| Crystal | Space group | Theory | Result |
|---|---|---|---|
| MgCu | Pm$\bar{3}$m, No. 221 | r²SCAN | volume 15.2 Å³ per atom |
| BiRuTe | P2$_{1}$/c, No. 14 | phonons at Γ and the response to a field (r²SCAN) | static permittivity, as AMSET was given it 37.3; polar phonon's effective energy 25 meV |